DFT results

Within r²SCAN, KCuRu2O8 (R-3) is found to have a cell volume (hexagonal axes, 36 atoms) of 515.9 Å³.
Th2GeTe (R-3m) was studied in r²SCAN, where its cell volume (hexagonal axes, Z = 3) equals 363.5 Å³.